First-principles data

Task: estimate the r2SCAN result for Sc3GaO6 in R-3.
Answer: electron Frohlich coupling 4.04, electron polaron binding 366 meV, hole Frohlich coupling 3.98, hole polaron binding 360 meV and mean longitudinal polar phonon 85 meV

Task: estimate the r2SCAN result for calcite-type gallium borate in R-3c.
Answer: electron Frohlich coupling 2.05, electron polaron binding 165 meV, electron polaron mass 0.89 m_e and mean longitudinal polar phonon 80 meV

Task: estimate the r2SCAN result for La3Re2O9 in P-1.
Answer: electron Frohlich coupling 4.53, electron polaron binding 245 meV and mean longitudinal polar phonon 51 meV

Task: estimate the r2SCAN result for AuRhS2 in R-3m.
Answer: electron Frohlich coupling 0.052, electron polaron binding 0.65 meV, electron polaron mass 0.35 m_e, hole Frohlich coupling 0.093, hole polaron binding 1.1 meV and hole polaron mass 0.83 m_e

Q: What does r2SCAN give for NaPrO2 in I41/amd?
A: The electron Frohlich coupling is 2.15, the electron polaron binding is 130 meV, the electron polaron mass is 0.63 m_e, the hole Frohlich coupling is 5.16 and the mean longitudinal polar phonon is 58 meV.

Q: What does r2SCAN give for Lu5Y11O24 in P1?
A: The electron Frohlich coupling is 1.86, the electron polaron binding is 137 meV, the electron polaron mass is 0.74 m_e and the mean longitudinal polar phonon is 72 meV.

Q: What does r2SCAN give for powellite (calcium molybdate)?
A: The electron Frohlich coupling is 4.65, the electron polaron binding is 300 meV, the electron polaron mass is 10 m_e, the hole Frohlich coupling is 4.66, the hole polaron binding is 302 meV and the mean longitudinal polar phonon is 60 meV.

Q: What does r2SCAN+rVV10 and r2SCAN give for Ba2ScInS5 in Cmc21?
A: The electron Frohlich coupling is 1.82, the electron polaron binding is 61 meV, the electron polaron mass is 0.86 m_e, the hole Frohlich coupling is 2.70 and the hole polaron binding is 93 meV.